Calculated properties

DFT-r2SCAN run on GaBi3O6 (space group No. 14) finished: incompressibility = 140 GPa
DFT-r2SCAN run on Ba3CaO4 (space group Amm2), (010) surface finished: surface formation energy = 0.57 J/m^2
DFT-HSE06 run on AlCdPSe (space group No. 160) finished: computed band gap = 2.36 eV
DFT-r2SCAN run on CeHf7O16 (space group C2) finished: net magnetic moment μ = 0.00 μB per atom
DFT-PBEsol run on Al7CuCa2 (space group No. 99) finished: wavenumber of the lowest-lying optical phonon at the Brillouin zone centre (negative if imaginary) = 95.76 1/cm, 300 K lattice-scattering resistivity in the basal plane = 9.155 uOhm cm, 300 K lattice-scattering resistivity along c = 84.31 uOhm cm, electron-phonon coupling constant λ = 0.239, electronic mean free path ℓ at 300 K = 18.25 nm
r2SCAN+rVV10 run on CoMn3Sb5 (space group No. 20) finished: D_calc = 7.39 g/cm3, ΔE vs. competing phases = 60 meV atom⁻¹, cohesive energy per atom = 3.41 eV/atom, density of states at the Fermi level = 0.35 per eV per atom
vdW-DF3-opt2 run on orthorhombic V2O5 (space group No. 59) finished: E_form = -2.43 eV/atom [experiment: formation enthalpy = -1600 kJ/mol (298 K)]
DFT-r2SCAN run on InPtTeO6 (space group No. 102) finished: bulk resistivity times mean free path along the axis where the product is largest = 202 ×10⁻¹⁶ Ω m²
r2SCAN+D3(BJ) run on Al2Zn2Se5 (space group No. 164) finished: computed band gap = 0.82 eV
DFT-PBEsol run on HfCo2Si2 (space group No. 139), bismuth-for-silicon substitution, 1 out of 10 finished: electronic density of states near the Fermi level (within about 0.4 eV) = 0.620 states/eV per atom
SCAN+rVV10 run on ordered V2CSn0.5Ge0.5 (space group No. 187) (remark: doubtful: it includes the strain energy of another functional's geometry) finished: E_form = -0.50 eV/atom
r2SCAN+rVV10 run on AlSi2Te6 (space group C2/c) (remark: metallic, and in good metals electrons carry most of the heat) finished: K/μ = 1.82, speed of sound (longitudinal) = 2.45 km/s, transverse sound velocity = 1.38 km/s, Debye sound velocity vD = 1.54 km/s, θD = 143 K, glass limit of κ_lat = 0.28 W/m·K
r2SCAN+rVV10 with HSE06 band edges run on Ir(110) (Fm-3m)/Sc2S3(001) (Fddd) Schottky contact (remark: this method failed a lab check: a barrier's change between two metals on one substrate) finished: Schottky barrier height for electrons = 0.246 eV, Schottky barrier height for holes = 1.69 eV
LDA+SOC run on W5Ta3 (space group No. 155) finished: computed band gap = 0.00 eV
DFT-HSE06 run on Cu4Sc3 (space group No. 139), (001) plane strained biaxially by +1.6% finished: average volume per atom = 17.0 A^3/atom
r2SCAN+rVV10 run on BiMg2NaSe (space group No. 14) finished: modulus of elasticity in shear = 16 GPa, elastic modulus = 41 GPa
r2SCAN+U run on Mn4O7 (space group No. 2) finished: mean Bader charge on manganese atoms = 1.94 e, mean Bader charge on oxygen atoms = -1.11 e
DFT-r2SCAN run on Cr3Ir5 (space group Amm2) finished: modulus of elasticity in shear = 162 GPa, elastic modulus = 402 GPa, Poisson's ratio ν = 0.24, D_calc = 17 g/cm3, bulk modulus B = 261 GPa, universal anisotropy factor AU = 0.19
r2SCAN+rVV10 run on Cmcm ZrSi2(010) on C2/m As2Te3(201) finished: minimum interfacial distance = 2.57 Å, interface dipole potential step ΔV = -1.16 eV
DFT-r2SCAN run on Mn2P (space group No. 62) finished: plasma frequency = 2.30 eV, rms band velocity at the Fermi level = 3.11 ×10⁵ m/s, ρλ = 31.6 ×10⁻¹⁶ Ω m², smallest intraband plasma frequency = 2.13 eV, largest principal value of ωp = 2.44 eV, figure of merit ρλ along the optimal transport axis = 27.8 ×10⁻¹⁶ Ω m²
r2SCAN+rVV10 run on HfAl2Te5 (space group No. 187) finished: average volume per atom = 31.4 A^3/atom
r2SCAN+D3(BJ) run on TeI4 (space group No. 2), selenium-for-iodine substitution (1-fold site), 1 out of 24 (remark: doubtful) finished: net magnetic moment of the simulation cell (spin only) = 0.926 μ_B
r2SCAN+rVV10 run on GeAs3 (space group R-3m) finished: computed 1L band gap = 0.00 eV
r2SCAN+rVV10 with HSE06 band edges run on I41md NbAs(001) on Pnma BaI2(100) (remark: this method failed a lab check: a barrier's change between two metals on one substrate) finished: Schottky barrier height for holes = 2.63 eV